{"compound": "Bi2MoO6", "space_group": "Pca21", "method": "r2SCANh", "unit cell volume (36 atoms) [Å³]": 500.0}
{"compound": "YAl2N3", "space_group": "Immm", "method": "PET-OMAD-S (machine-learned potential)", "unit cell volume [Å³]": 126.0, "number of atoms in the cell": 12}
{"compound": "KNaLi2Se2", "space_group": "P4mm", "method": "r²SCAN", "unit cell volume [Å³]": 134.2, "number of atoms in the cell": 6}
{"compound": "La3Pd4Ga4", "space_group": "Immm", "method": "PET-OMAD-S (machine-learned potential)", "remark": "doubtful: it relaxed to a cell whose proportions differ from the given one's by over 8%", "unit cell volume (22 atoms) [Å³]": 452.4, "volume per atom [Å³]": 20.56}
{"compound": "Zr3RhS", "space_group": "Cmcm", "method": "r²SCAN", "unit cell volume [Å³]": 392.0, "number of atoms in the cell": 20}
{"compound": "ordered Cd0.75Zn0.25Te", "space_group": "Cmmm", "method": "GGA-PBEsol", "unit cell volume (16 atoms) [Å³]": 418.4, "volume per atom [Å³]": 26.15}
{"compound": "SnGa4S7", "space_group": "Pc", "method": "GGA-PBEsol", "unit cell volume (24 atoms) [Å³]": 554.0, "volume per atom [Å³]": 23.08}
{"compound": "WMo6C7", "space_group": "Cm", "method": "PET-OMat-S (machine-learned potential)", "unit cell volume (Z = 2) [Å³]": 292.0}
{"compound": "Si2Se3S", "space_group": "C2", "method": "PET-OMAD-S+D3(BJ) (machine-learned potential)", "remark": "doubtful: it relaxed to a cell whose proportions differ from the given one's by over 8%", "unit cell volume [Å³]": 269.6, "number of formula units Z": 2}
{"compound": "Pb2SnSe3", "space_group": "P-3m1", "method": "PET-OMat-S (machine-learned potential)", "unit cell volume [Å³]": 175.6, "number of atoms in the cell": 6}
{"compound": "magnesium ditantalate", "space_group": "P42/mnm", "method": "DFT-LDA", "unit cell volume [Å³]": 199.6, "number of atoms in the cell": 18}
{"compound": "Sb2Ga2S3Te3", "space_group": "R3m", "method": "rev-vdW-DF2", "unit cell volume (hexagonal axes) [Å³]": 762.5, "number of formula units Z": 3}
{"compound": "hcp metallic rhodium", "method": "revPBE", "unit cell volume [Å³]": 28.68, "number of atoms in the cell": 2}
{"compound": "Ga7P6Sb", "space_group": "Cm", "method": "r²SCAN", "unit cell volume (28 atoms) [Å³]": 595.8}
{"compound": "Ge3As4", "space_group": "P63/m", "method": "r²SCAN", "unit cell volume [Å³]": 377.4, "number of formula units Z": 2}
{"compound": "BAlAs2", "space_group": "P-3m1", "method": "optB88-vdW", "unit cell volume (4 atoms) [Å³]": 65.15}
{"compound": "In3GaP3As", "space_group": "Cm", "method": "GGA-PBEsol", "unit cell volume [Å³]": 394.2, "number of formula units Z": 2}
{"compound": "Co3Fe", "space_group": "Pm-3m", "method": "CHGNet 0.3.0 (machine-learned potential)", "unit cell volume (Z = 1) [Å³]": 43.97}
{"compound": "HgZn3Te4", "space_group": "P3m1", "method": "r²SCAN", "unit cell volume [Å³]": 241.9, "number of formula units Z": 1, "volume per atom [Å³]": 30.23}
{"compound": "Ba(AsF6)2", "space_group": "Pm-3m", "method": "r²SCAN", "unit cell volume (Z = 4) [Å³]": 1032, "volume per atom [Å³]": 17.20}
{"compound": "SrZrF6", "space_group": "Fm-3m", "method": "GGA-PBEsol", "unit cell volume (32 atoms) [Å³]": 688.0}
{"compound": "PtPdSi2", "space_group": "Pmn21", "method": "PET-OMat-S (machine-learned potential)", "unit cell volume [Å³]": 121.7, "number of formula units Z": 2, "volume per atom [Å³]": 15.21}
{"compound": "RaGa2H6", "space_group": "R3m", "method": "r2SCAN+D3(BJ)", "unit cell volume (hexagonal axes, Z = 3) [Å³]": 454.8}
{"compound": "Ta3VC2Si2", "space_group": "Pm", "method": "GGA-PBEsol", "unit cell volume (Z = 1) [Å³]": 104.2}
{"compound": "CoWP", "space_group": "Pnma", "method": "GGA-PBE", "unit cell volume [Å³]": 146.5, "number of formula units Z": 4, "volume per atom [Å³]": 12.21}
{"compound": "ScPd2", "space_group": "Fd-3m", "method": "HSE", "unit cell volume [Å³]": 414.6, "number of formula units Z": 8, "volume per atom [Å³]": 17.27}
{"compound": "Hf2BSb", "space_group": "P63/mmc", "method": "r²SCAN", "unit cell volume (Z = 2) [Å³]": 147.4}
{"compound": "CoNi", "space_group": "R-3m", "method": "r²SCAN", "unit cell volume (hexagonal axes) [Å³]": 127.2, "number of formula units Z": 6}
{"compound": "CsNi27Ge9Te18", "space_group": "R3m", "method": "r2SCAN+rVV10", "unit cell volume (hexagonal axes, 165 atoms) [Å³]": 3741}
{"compound": "PbCd3SSe3", "space_group": "Pmm2", "method": "OFR2", "unit cell volume (Z = 1) [Å³]": 237.0, "volume per atom [Å³]": 29.63}
{"compound": "TiVN", "space_group": "P3m1", "method": "PET-OMat-S (machine-learned potential)", "unit cell volume (Z = 1) [Å³]": 34.54, "volume per atom [Å³]": 11.51}
{"compound": "K3NaBe2F8", "space_group": "P-3m1", "method": "r²SCAN", "unit cell volume (14 atoms) [Å³]": 191.9}